First-principles data

* monoclinic Cd2Hg3STe4 (Cm): Stillinger-Weber (force field) volume of the conventional unit cell 636.0 Å³, number of atoms in the cell 20, volume per atom 31.80 Å³
* orthorhombic AgCuS (Cmcm): PET-MAD-S 1.6 (machine-learned potential) volume of the conventional unit cell 216.6 Å³, number of atoms in the cell 12, volume per atom 18.05 Å³
* PdCuSn2 (P-3m1): DFT-PBEsol volume of the conventional unit cell 75.94 Å³, number of atoms in the cell 4
* tetragonal Na2AlH5 (P4/mmm): SevenNet-0 (machine-learned potential) volume of the conventional unit cell 95.88 Å³, number of atoms in the cell 8
* trigonal YCu2As2 (P-3m1): HISS+SOC volume of the conventional unit cell (Z = 1) 93.31 Å³, volume per atom 18.66 Å³
* BaZnOS (P3m1): DFT-PBEsol volume of the conventional unit cell 83.22 Å³, number of atoms in the cell 4
* monoclinic KLiTe2 (C2): r²SCAN+rVV10 volume of the conventional unit cell (8 atoms) 250.6 Å³
* orthorhombic NaFeTiO4 (Pmc21): r²SCAN+U volume of the conventional unit cell 292.6 Å³, number of formula units Z 4, volume per atom 10.45 Å³
* rhombohedral BiZn8Sc15O32 (R-3m): DFT-HSE06 volume of the conventional unit cell (hexagonal axes, 168 atoms) 2034 Å³
* cubic CsK7Si8 (Pa-3): DFT-r2SCAN volume of the conventional unit cell 2198 Å³, number of atoms in the cell 64
* γ-Mg2GeO4: rSCAN volume of the conventional unit cell (Z = 8) 560.4 Å³
* triclinic C12H8Cl3NO2S (P-1): r²SCAN+rVV10 volume of the conventional unit cell 638.8 Å³, number of atoms in the cell 54, volume per atom 11.83 Å³
* BaSrZr2O6 (Fm-3m): MACE-MPA-0 (machine-learned potential) volume of the conventional unit cell 604.1 Å³, number of atoms in the cell 40, volume per atom 15.10 Å³
* tetragonal Hg2OTe (I-42d): DFT-r2SCAN volume of the conventional unit cell (Z = 4) 399.1 Å³
* CsPdSe (P21/c): r²SCANh volume of the conventional unit cell 376.1 Å³, number of formula units Z 4
* Co6Cu (C2/m): EAM (force field) volume of the conventional unit cell (Z = 2) 157.4 Å³, volume per atom 11.25 Å³
* full-Heusler MnNi2Ge: SevenNet-0 (machine-learned potential) volume of the conventional unit cell (Z = 4) 194.7 Å³, volume per atom 12.17 Å³
* tetragonal MgTiCuIn (P4mm): vdW-DF volume of the conventional unit cell 74.67 Å³, number of atoms in the cell 4
* orthorhombic Ba6Au3Sb2As (Immm): PBE0-1/3 volume of the conventional unit cell 818.4 Å³, number of formula units Z 2
* monoclinic PmP2O6Br (P21): r²SCAN+rVV10 volume of the conventional unit cell (60 atoms) 950.4 Å³
* orthorhombic WMo5C6 (Amm2): TPSS volume of the conventional unit cell (24 atoms) 249.9 Å³
* Tl4AgInTe4 (I222): DFT-PBEsol volume of the conventional unit cell 671.6 Å³, number of formula units Z 2, volume per atom 33.58 Å³
* monoclinic BeHgS2 (Cm): PET-OMat-S (machine-learned potential) volume of the conventional unit cell 315.4 Å³, number of atoms in the cell 16, volume per atom 19.71 Å³
* cubic Ru (Fm-3m): DFT-r2SCAN volume of the conventional unit cell (4 atoms) 54.49 Å³
* inverse Heusler Fe2CoSi (F-43m): DFT-PBEsol volume of the conventional unit cell 169.6 Å³, number of formula units Z 4
* monoclinic LiMnF4 (P21/c): DFT-PBE volume of the conventional unit cell 142.3 Å³, number of formula units Z 2, volume per atom 11.86 Å³
* In8Se5S3 (P3m1): PBE+D3(BJ) volume of the conventional unit cell 450.0 Å³, number of formula units Z 1
* CoPt2Cu3 (P3m1): DFT-PBEsol volume of the conventional unit cell 76.35 Å³, number of atoms in the cell 6
* cubic Au3Sn (Fm-3m): SCAN volume of the conventional unit cell 300.3 Å³, number of atoms in the cell 16, volume per atom 18.77 Å³
* rock-salt TlBr (Fm-3m): rSCAN volume of the conventional unit cell (8 atoms) 296.3 Å³
* CaMg2As2 (P-3m1): DFT-r2SCAN volume of the conventional unit cell 116.4 Å³, number of formula units Z 1
* Sr2ZrHfO6 (Fm-3m): DFT-PBEsol volume of the conventional unit cell 558.6 Å³, number of atoms in the cell 40